## Cs2NaAlCl6 (space group Fm-3m, No. 225)
DFT-PBEsol results
unit cell volume (40 atoms): 1064 Å³

## AgCoO2 (space group P4/mmm)
BLYP results
remark: not the ground state
unit cell volume (4 atoms): 47.79 Å³

## CdHgO2 (space group P4/nmm, No. 129)
SevenNet-l3i5 (machine-learned potential) results
cell volume (8 atoms): 114.9 Å³

## Li2CoRhO4 (space group R-3m, No. 166)
DFT-PBEsol results
unit cell volume (hexagonal axes): 206.4 Å³
number of formula units Z: 3

## GaAs (gallium monoarsenide)
DFT-PBEsol results
unit-cell volume: 184.3 Å³
number of formula units Z: 4

## Mg3NiAg2In3 (space group P-62m, No. 189)
DFT-r2SCAN results
unit-cell volume (Z = 1): 171.4 Å³

## LiTi3N2 (space group P63/mmc, No. 194)
DFT-r2SCAN results
unit cell volume (Z = 2): 154.1 Å³

## AuAgCo6In4 (space group P3m1, No. 156)
DFT-r2SCAN results
unit cell volume: 186.0 Å³
number of atoms in the cell: 12

## CrH3 (space group Pm-3m)
DFT-PBEsol results
unit cell volume: 19.86 Å³
number of atoms in the cell: 4
volume per atom: 4.965 Å³

## NbRh2Zn (space group Fm-3m, No. 225)
rev-vdW-DF2 results
unit-cell volume: 234.9 Å³
number of formula units Z: 4
volume per atom: 14.68 Å³

## Co2NiSi3 (space group P-3m1, No. 164)
MACE-MPA-0 (machine-learned potential) results
volume of the unit cell: 64.04 Å³
number of formula units Z: 1

## NiTe2 (nickel ditelluride) (space group Pnnm, No. 58)
optB86b-vdW results
volume of the conventional unit cell (6 atoms): 135.8 Å³
volume per atom: 22.64 Å³

## Na17CaDy7Cl40 (space group P1, No. 1)
r2SCAN+rVV10 results
cell volume V: 1719 Å³
number of formula units Z: 1

## TiFeAs (space group P-62m, No. 189)
DFT-HSE06 results
cell volume (9 atoms): 117.2 Å³

## Ag4Al3 (space group R3)
r2SCAN+SOC results
conventional cell volume (hexagonal axes, 21 atoms): 344.0 Å³

## RbRe3Br10 (space group C2/m)
r2SCAN+rVV10 results
cell volume (Z = 4): 1627 Å³